Simulation summary

CsVAs$_{2}$O$_{7}$ in C2 was studied in WC, where its theoretical bandgap equals 0.18 eV.